First-principles data

According to PBEsol, WTi2Pt [No. 123] has a bulk modulus of 217 GPa.

According to r²SCAN+rVV10 with HSE06 band edges, Ag(Ba) in BaAgSb [No. 194] has a transition level above valence band (0/-1) of 0.01 eV and a transition level below conduction band (0/-1) of 0.50 eV.

According to r²SCAN shifted to the HSE06 gap, Rb2Pu3AsO12 [No. 1] has a refractive index at long wavelengths of 2.07, an electronic permittivity of 4.29, a refractive index at 589 nm of 2.29, a birefringence at long wavelengths of 0.144, a birefringence at 589 nm of 0.344 and an onset of direct absorption at 1 per μm of 2.18 eV.

At the r²SCAN+U level, SrBiFeTiO6 [No. 146] shows a theoretical band gap of 2.71 eV.

At the r²SCAN shifted to the HSE06 gap level, NaDyP2S6 [No. 2] shows a refractive index at 589 nm (at 48° from b) of 2.28, a refractive index at 589 nm (at 38° from a) of 2.37 and a refractive index at 589 nm (at 37° from c) of 2.51.

At the HSE06 level, high-pressure clinoenstatite (magnesium metasilicate) [No. 15] shows a theoretical least direct gap of 6.78 eV. When MgSiO3 (enstatite, Pbca) is measured, the band gap is 8.8 eV (300 K, normal-incidence specular reflectance).

According to PBEsol, Cd2Zn2SSe3 [No. 156] has a lowest optical phonon at the zone centre (negative if imaginary) of 28.51 cm⁻¹.

According to r2SCAN, YSF [Pnma] has a density of 4.024 g/cm³, a mean distance to the nearest neighbour of 2.432 Å, a lattice constant a of 6.601 Å, a lattice constant b of 3.947 Å, a lattice constant c of 8.868 Å and a mean distance from the Y site to its 3 nearest neighbours of 2.310 Å. Measurements on YSF (hexagonal β, P63/mmc) find a density of 3.97 g/cm³ (X-ray density).

At the r2SCAN level, the interface between largely disordered La3Hf and amorphous ZrO2, with 2 interfacial O atoms per nm² (remark: a learned potential made the glass) shows a work function of the parted electrode of 2.812 eV and a unrelaxed work of separation of 4.345 J/m².

According to r²SCAN with HSE06 band edges, crystalline Mo3AlC4 on amorphous Al2O3 with 2 O/nm² between them (remark: a learned potential made the glass; doubtful) has a hole barrier of 4.173 eV.

According to r²SCAN+rVV10 with HSE06 band edges, Pm-3m Ba3SnO(100) on Fm-3m LiBr(100) (remark: this method failed a lab check: a barrier's change between two metals on one substrate) has an electron barrier of 0.953 eV and a hole barrier of 5.18 eV.

At the r²SCAN+rVV10 level, Tl3Sr2US6 [C2/m] shows an electron density of states mass of 8.5 m_e, an effective density of conduction states at 300 K of 6.2e+20 per cm³, a distance to the next conduction band of its spin of 0.00 eV, a hole density of states mass of 21 m_e, an effective density of valence states at 300 K of 2.4e+21 per cm³ and a distance to the next valence band of its spin of 0.21 eV.

According to r2SCAN, LiPtInO4 [No. 74] has a volume of 12.4 Å³ per atom.

According to r²SCAN+SOC, BaLaAgS3 [No. 63] (under uniaxial strain of +1.5% in the [001] direction) has a volume of 26.6 Å³ per atom.

At the r²SCAN+rVV10 level, Tl2BeSnTe4 [I-42m] shows a hole mass (in the ab plane) of 0.36 m_e and a hole mass (along c) of 4.2 m_e.

According to r2SCAN, Nd2Ni2Rh [No. 64] has a formation energy of -0.44 eV per atom.